First-principles data

Formula	Symmetry	System	Functional	Result
Fe5YB2	Immm, No. 71	-	r2SCAN meta-GGA	maximum local magnetic moment 2.36 Bohr magnetons; Js 1.31 T; abs(P(EF)) 6 %; E(lowest non-FM order) − E(FM) 131 meV per magnetic atom
KGe2V3O9	P63/mmc, No. 194	-	r2SCAN+U	average on-site harmonic force constant for potassium 33 N/m; average on-site harmonic force constant for germanium 557 N/m; average on-site harmonic force constant for vanadium 319 N/m; average on-site harmonic force constant for oxygen 247 N/m
Cd3SnSTe3	P3m1, No. 156	-	r2SCAN meta-GGA	E_f -0.47 eV per atom
IrNi6Ca3B2	R-3m, No. 166	-	r2SCAN meta-GGA	zz component of the Ni electric-field-gradient tensor in its principal axis system -2.04 ×10²¹ V/m²; η of the EFG at Ni 0.39; magnitude of CQ(Ni) 7.99 MHz; frequency of the uppermost Ni NQR line 4.09 MHz; η of the EFG at B 0.00
HfRu2RhB	P4/mmm	-	r2SCAN meta-GGA	unscreened free-electron (Drude) plasma energy 3.99 eV; smallest principal Drude plasma energy ħω_p 3.33 eV; lowest plasmon energy 13.47 eV; fraction of incident sunlight absorbed by an opaque specimen 51 %; T_lum (film thickness 10 nm) 24 %; width of the hyperbolic frequency range 0.00 eV
Ti13Mg5O30	Cm, No. 8	-	r2SCAN+U	elastic stiffness constant C46 2.4 GPa
AlB2-type LuB2	P6/mmm, No. 191	-	vdW-DF2	E_f -0.55 eV per atom
ZnIn2Se3S	P1	at 600 K	r2SCAN+rVV10	κ_lat 2.5 W/(m·K); phonon thermal conductivity of the isotopically pure crystal 2.5 W/(m·K); phonon thermal conductivity for a grain size of 100 nm 1.7 W/(m·K); thermal diffusivity due to phonons 1.6 mm²/s; volumetric heat capacity at constant volume 1.57 MJ/(m³ K); heat-capacity-weighted anharmonic linewidth (% of frequency) 2.9